crystal  space group  method  result  observed
Cd1 Hg4 S1 Se1 Te3  Cm  r2SCAN  ρ 7.306 g/cm3; average nearest-neighbour interatomic distance 2.701 Å; unit-cell parameter a 23.36 Å; cell parameter along the b axis 4.495 Å; lattice parameter c 6.334 Å; conventional-cell β 105.7 °  -
rutile-type tellurium dioxide  -  r2SCAN  ρ 6.10 g/cm3; energy of cohesion 3.37 eV per atom; density of states at the Fermi level 0.026 per eV per atom  TeO2 (P41212): density 5.9 g/cm³, cohesive energy 241.8 kcal/mol
Ca1 N6 Nd2 Ta2  I4/mmm  r2SCAN  ρ 8.08 g/cm3; energy relative to competing phases 8 meV per atom  -
Ti2TlC  P63/mmc  r2SCAN  ρ 8.49 g/cm3; energy relative to competing phases -42 meV per atom; energy of cohesion 5.45 eV per atom; density of states at the Fermi level 0.28 per eV per atom  density 8.59 g/cm³ (X-ray diffraction)